Simulation summary

Task: estimate the DFT (r2SCAN) result for AlSi4C4N in R3m (temperature: 300).
Answer: r2SCAN Boltzmann-transport lattice thermal conductivity κl along the best-conducting direction at 300 K 304.87 W/m·K, isotropic average of the lattice thermal conductivity tensor at 300 K without isotopic disorder (phonon Boltzmann equation, r2SCAN meta-GGA) 288.11 W/m·K, proportion of heat-carrying phonon scattering due to four-phonon interactions in an r2SCAN BTE calculation at 300 K 1.3 %, κ-weighted median phonon MFP (r2SCAN, BTE, 300 K) 266.2 nm, κ_lat along the a axis at 300 K from the phonon Boltzmann equation in r2SCAN 304.87 W/m·K and lattice thermal cond. κ_latt ∥ b (T = 300 K, r2SCAN, Boltzmann eq.) 304.87 W/m·K

Task: estimate the DFT (r2SCAN) result for monoclinic BeAlSiO3N in #11 (temperature: 300, grain: 20).
Answer: r2SCAN Boltzmann-transport lattice thermal conductivity κl along the best-conducting direction at 300 K 124.74 W/m·K, isotropic average of the lattice thermal conductivity tensor at 300 K without isotopic disorder (phonon Boltzmann equation, r2SCAN meta-GGA) 79.01 W/m·K, proportion of heat-carrying phonon scattering due to four-phonon interactions in an r2SCAN BTE calculation at 300 K 3.2 %, κ-weighted median phonon MFP (r2SCAN, BTE, 300 K) 102.9 nm, κ_lat along the a axis at 300 K from the phonon Boltzmann equation in r2SCAN 53.44 W/m·K and lattice thermal cond. κ_latt ∥ b (T = 300 K, r2SCAN, Boltzmann eq.) 124.74 W/m·K

Task: estimate the DFT (r2SCAN) result for orthorhombic RaNb2O6 in #20.
Answer: r2SCAN Boltzmann-transport lattice thermal conductivity κl along the best-conducting direction at 300 K 2.38 W/m·K

Task: estimate the DFT (r2SCAN) result for monoclinic ZnCo2O4 in #10.
Answer: r2SCAN Boltzmann-transport lattice thermal conductivity κl along the best-conducting direction at 300 K 17.05 W/m·K and r2SCAN-calculated κph/CLTE at T = 300 K 1.06 MW/m

Q: What does DFT (r2SCAN) give for tetragonal ordered ZnTe0.2Se0.8 in #119?
A: The r2SCAN Boltzmann-transport lattice thermal conductivity κl along the best-conducting direction at 300 K is 12.89 W/m·K.

Task: estimate the DFT (r2SCAN) result for monoclinic Cu2CdSnSe2S2 in #5.
Answer: r2SCAN Boltzmann-transport lattice thermal conductivity κl along the best-conducting direction at 300 K 4.54 W/m·K

Task: estimate the r²SCAN+rVV10 result for Ru2HfSi in Fm-3m (temperature: 300).
Answer: r2SCAN Boltzmann-transport lattice thermal conductivity κl along the best-conducting direction at 300 K 16.99 W/m·K, isotropic average of the lattice thermal conductivity tensor at 300 K without isotopic disorder (phonon Boltzmann equation, r2SCAN meta-GGA) 19.06 W/m·K, proportion of heat-carrying phonon scattering due to four-phonon interactions in an r2SCAN BTE calculation at 300 K 3.9 %, κ-weighted median phonon MFP (r2SCAN, BTE, 300 K) 30.3 nm, κ_lat along the a axis at 300 K from the phonon Boltzmann equation in r2SCAN 16.99 W/m·K and lattice thermal cond. κ_latt ∥ b (T = 300 K, r2SCAN, Boltzmann eq.) 16.99 W/m·K

Task: estimate the DFT (r2SCAN) result for rhombohedral MgPtF6 in #148.
Answer: r2SCAN Boltzmann-transport lattice thermal conductivity κl along the best-conducting direction at 300 K 12.67 W/m·K

Q: What does DFT (r2SCAN) give for trigonal LaAlTeO6 in #149 (temperature: 300)?
A: The r2SCAN Boltzmann-transport lattice thermal conductivity κl along the best-conducting direction at 300 K is 8.76 W/m·K, the isotropic average of the lattice thermal conductivity tensor at 300 K without isotopic disorder (phonon Boltzmann equation, r2SCAN meta-GGA) is 8.26 W/m·K, the proportion of heat-carrying phonon scattering due to four-phonon interactions in an r2SCAN BTE calculation at 300 K is 3.9 %, the κ-weighted median phonon MFP (r2SCAN, BTE, 300 K) is 28.3 nm, the κ_lat along the a axis at 300 K from the phonon Boltzmann equation in r2SCAN is 8.76 W/m·K and the lattice thermal cond. κ_latt ∥ b (T = 300 K, r2SCAN, Boltzmann eq.) is 8.76 W/m·K.

Q: What does r²SCAN+rVV10 give for tetragonal Rb2ZnSnTe4 in #121?
A: The r2SCAN Boltzmann-transport lattice thermal conductivity κl along the best-conducting direction at 300 K is 2.02 W/m·K.

Task: estimate the r²SCAN+rVV10 result for tetragonal Ga4GeAs2Se in #121.
Answer: r2SCAN Boltzmann-transport lattice thermal conductivity κl along the best-conducting direction at 300 K 17.53 W/m·K

Q: What does r²SCAN+rVV10 give for tetragonal BaSiAs2 in #122 (temperature: 300)?
A: The r2SCAN Boltzmann-transport lattice thermal conductivity κl along the best-conducting direction at 300 K is 2.06 W/m·K, the isotropic average of the lattice thermal conductivity tensor at 300 K without isotopic disorder (phonon Boltzmann equation, r2SCAN meta-GGA) is 1.75 W/m·K, the proportion of heat-carrying phonon scattering due to four-phonon interactions in an r2SCAN BTE calculation at 300 K is 10.4 %, the κ-weighted median phonon MFP (r2SCAN, BTE, 300 K) is 11.7 nm, the κ_lat along the a axis at 300 K from the phonon Boltzmann equation in r2SCAN is 2.06 W/m·K and the lattice thermal cond. κ_latt ∥ b (T = 300 K, r2SCAN, Boltzmann eq.) is 2.06 W/m·K.

Task: estimate the r²SCAN+rVV10 result for rhombohedral Pb3GeTe3S in #160 (temperature: 300).
Answer: r2SCAN Boltzmann-transport lattice thermal conductivity κl along the best-conducting direction at 300 K 1.26 W/m·K, isotropic average of the lattice thermal conductivity tensor at 300 K without isotopic disorder (phonon Boltzmann equation, r2SCAN meta-GGA) 1.20 W/m·K, proportion of heat-carrying phonon scattering due to four-phonon interactions in an r2SCAN BTE calculation at 300 K 15.6 %, κ-weighted median phonon MFP (r2SCAN, BTE, 300 K) 6.3 nm, κ_lat along the a axis at 300 K from the phonon Boltzmann equation in r2SCAN 1.15 W/m·K and lattice thermal cond. κ_latt ∥ b (T = 300 K, r2SCAN, Boltzmann eq.) 1.15 W/m·K

Q: What does DFT (r2SCAN) give for hexagonal La2O3 (temperature: 300)?
A: The r2SCAN Boltzmann-transport lattice thermal conductivity κl along the best-conducting direction at 300 K is 4.10 W/m·K, the isotropic average of the lattice thermal conductivity tensor at 300 K without isotopic disorder (phonon Boltzmann equation, r2SCAN meta-GGA) is 4.06 W/m·K, the proportion of heat-carrying phonon scattering due to four-phonon interactions in an r2SCAN BTE calculation at 300 K is 16.0 %, the κ-weighted median phonon MFP (r2SCAN, BTE, 300 K) is 11.7 nm, the κ_lat along the a axis at 300 K from the phonon Boltzmann equation in r2SCAN is 4.10 W/m·K and the lattice thermal cond. κ_latt ∥ b (T = 300 K, r2SCAN, Boltzmann eq.) is 4.10 W/m·K.

Task: estimate the r²SCAN+rVV10 result for Ba3Sn2 in P43212.
Answer: r2SCAN Boltzmann-transport lattice thermal conductivity κl along the best-conducting direction at 300 K 0.85 W/m·K

Task: estimate the DFT (r2SCAN) result for LuHO in F-43m (temperature: 300, grain: 20).
Answer: r2SCAN Boltzmann-transport lattice thermal conductivity κl along the best-conducting direction at 300 K 33.26 W/m·K, isotropic average of the lattice thermal conductivity tensor at 300 K without isotopic disorder (phonon Boltzmann equation, r2SCAN meta-GGA) 33.31 W/m·K, proportion of heat-carrying phonon scattering due to four-phonon interactions in an r2SCAN BTE calculation at 300 K 8.0 %, κ-weighted median phonon MFP (r2SCAN, BTE, 300 K) 87.6 nm, κ_lat along the a axis at 300 K from the phonon Boltzmann equation in r2SCAN 33.26 W/m·K and lattice thermal cond. κ_latt ∥ b (T = 300 K, r2SCAN, Boltzmann eq.) 33.26 W/m·K

Task: estimate the DFT (r2SCAN) result for rhombohedral Al6Ge5 in #167.
Answer: r2SCAN Boltzmann-transport lattice thermal conductivity κl along the best-conducting direction at 300 K 7.02 W/m·K

Q: What does DFT (r2SCAN) give for B-Nb2O5 in #15?
A: The r2SCAN Boltzmann-transport lattice thermal conductivity κl along the best-conducting direction at 300 K is 8.22 W/m·K.

Q: What does DFT (r2SCAN) give for triclinic K3Na2LiAsP17 in #1 (temperature: 300)?
A: The r2SCAN Boltzmann-transport lattice thermal conductivity κl along the best-conducting direction at 300 K is 0.34 W/m·K, the isotropic average of the lattice thermal conductivity tensor at 300 K without isotopic disorder (phonon Boltzmann equation, r2SCAN meta-GGA) is 0.32 W/m·K, the proportion of heat-carrying phonon scattering due to four-phonon interactions in an r2SCAN BTE calculation at 300 K is 25.4 %, the κ-weighted median phonon MFP (r2SCAN, BTE, 300 K) is 9.9 nm, the κ_lat along the a axis at 300 K from the phonon Boltzmann equation in r2SCAN is 0.32 W/m·K and the lattice thermal cond. κ_latt ∥ b (T = 300 K, r2SCAN, Boltzmann eq.) is 0.33 W/m·K.

Task: estimate the DFT (r2SCAN) result for tetragonal CaTi4O9 in #85.
Answer: r2SCAN Boltzmann-transport lattice thermal conductivity κl along the best-conducting direction at 300 K 6.16 W/m·K

Task: estimate the DFT (r2SCAN) result for stannite Cu2ZnSiTe4 in I-42m.
Answer: r2SCAN Boltzmann-transport lattice thermal conductivity κl along the best-conducting direction at 300 K 9.25 W/m·K

Q: What does DFT (r2SCAN) give for InVO4-III?
A: The r2SCAN Boltzmann-transport lattice thermal conductivity κl along the best-conducting direction at 300 K is 14.86 W/m·K.

Task: estimate the r²SCAN+rVV10 result for tetragonal HgCd4Ga2Se8 in #119 (temperature: 300).
Answer: r2SCAN Boltzmann-transport lattice thermal conductivity κl along the best-conducting direction at 300 K 1.98 W/m·K, isotropic average of the lattice thermal conductivity tensor at 300 K without isotopic disorder (phonon Boltzmann equation, r2SCAN meta-GGA) 1.77 W/m·K, proportion of heat-carrying phonon scattering due to four-phonon interactions in an r2SCAN BTE calculation at 300 K 20.8 %, κ-weighted median phonon MFP (r2SCAN, BTE, 300 K) 43.8 nm, κ_lat along the a axis at 300 K from the phonon Boltzmann equation in r2SCAN 1.64 W/m·K and lattice thermal cond. κ_latt ∥ b (T = 300 K, r2SCAN, Boltzmann eq.) 1.64 W/m·K

Task: estimate the r²SCAN+rVV10 result for monoclinic BeGa2GeN4 in #7.
Answer: r2SCAN Boltzmann-transport lattice thermal conductivity κl along the best-conducting direction at 300 K 74.77 W/m·K and isotope effect P = κ_pure/κ_nat − 1 on the lattice thermal conductivity at 300 K in vdW-corrected r2SCAN 11.7 %